When GaSb (F-43m) is measured, the Grüneisen parameter is 0.75 (high-temperature value, thermal expansion). When GaSb (cubic, F-43m) is measured, the linear thermal expansion coefficient is 6.1 10⁻⁶/K (single crystal, 300 K). When GaSb (sphalerite, F-43m) is measured, the heat capacity is 48.16 J/(mol K) (273.2 K). When GaSb (zincblende, F-43m) is measured, the linear thermal expansion coefficient is 6.9 10⁻⁶/K (300 K) and the linear thermal expansion coefficient is 6.2 10⁻⁶/K (300 K). At the PET-OMAD-S (machine-learned potential) level, GaSb in R-3m shows a lowest optical phonon at the zone centre (negative if imaginary) of 31.21 cm⁻¹, a mean linear thermal expansion coefficient at 300 K of 5.940 10⁻⁶/K, a thermal expansion coefficient across the c axis at 300 K of 15.06 10⁻⁶/K, a thermal expansion coefficient along the c axis at 300 K of -12.29 10⁻⁶/K, a mean Grüneisen parameter at 300 K of 0.598 and a heat capacity at constant pressure at 300 K of 47.94 J/(mol K).